First-principles data

When monoclinic Cd5S3Se2 (space group Cm, no. 8) is calculated with PBE, the unit cell volume is 548.8 Å³ and the number of formula units Z is 2.
We ran HSE06 on tetragonal AlPdBaNaS4 (space group I-4, no. 82) and found that its unit cell volume is 361.8 Å³ and its number of atoms in the cell is 16.
When NbNi12Ga3 (space group P4/mmm) is calculated with r2SCAN, the unit cell volume is 180.8 Å³, the number of formula units Z is 1 and the volume per atom is 11.30 Å³.
When tetragonal AgLi2Y2La (space group I4mm, no. 107) is calculated with r2SCAN, the unit cell volume (24 atoms) is 626.9 Å³.